Calculated properties

Q: What does revTPSS give for triclinic InGaAl2Sb4 in P1, No. 1 (P1-type order, 50% pairs of dissimilar atoms) (remark: doubtful: it includes the strain energy of another functional's geometry)?
A: The energy measured from that of the Cm ordering with an unlike-pair fraction of 46% is 1.013 meV/atom.